DFT results

Within Boltzmann equation in PET-MAD, on a structure that the potential relaxed and DFT didn't, with Ge's mass set to 65.4, ZnGeN2 (space group Pna21) (temperature: 300, mass of: Ge, mass: 65.4) is found to have an orientationally averaged κ$_{ph}$ at room temperature from the BTE with a machine-learned force field and an artificial mass for one element of 63.70 W/m·K, a largest principal value of the MLIP-BTE lattice thermal conductivity tensor at room temperature after mass substitution on one element of 67.78 W/m·K, a lattice thermal conductivity along the least conductive direction at room temperature (BTE, machine-learned potential, atomic mass of one element changed) of 59.89 W/m·K, a ratio of maximum to minimum directional lattice thermal conductivity at room temperature from the Boltzmann transport equation with a machine learning potential and a modified atomic mass for one element of 1.13, a directionally averaged lattice thermal conductivity of the isotopically pure crystal at room temperature from the Boltzmann transport equation using a machine-learned interatomic potential, with a modified mass for one element of 69.11 W/m·K and a mean frequency-normalised phonon broadening at room temperature from Boltzmann transport using an ML force field with one element's atomic mass artificially changed of 0.70 %.